DFT results

FeAlGe (P42/mmc) / r2SCAN meta-GGA / log-log slope of magnetic moment versus volume 2.25 / bulk modulus of elasticity 103 GPa
Sc2Fe2C3 (C2/m) / r2SCAN meta-GGA / log-log slope of magnetic moment versus volume 3.18 / bulk modulus of elasticity 149 GPa
Rh2Pd2Pt3 (C2/m) / r2SCAN meta-GGA / log-log slope of magnetic moment versus volume 5.80 / bulk modulus of elasticity 223 GPa
Ti2Mn2Sn (Cmmm) / r2SCAN meta-GGA / log-log slope of magnetic moment versus volume 1.28 / bulk modulus of elasticity 68.6 GPa
CuMnTeO6 (P42nm) / r²SCAN+U / log-log slope of magnetic moment versus volume 0.85 / bulk modulus of elasticity 188 GPa
Sr2Ni3IrSn4 (P-4m2) / r2SCAN meta-GGA / log-log slope of magnetic moment versus volume 1.88 / bulk modulus of elasticity 87.2 GPa
Ba3Mn2WO9 (P-3m1) / r²SCAN+U / log-log slope of magnetic moment versus volume 0.33 / bulk modulus of elasticity 142 GPa
Mn3Pd3Pt2 (Cmmm) / r2SCAN meta-GGA / log-log slope of magnetic moment versus volume 0.37 / bulk modulus of elasticity 167 GPa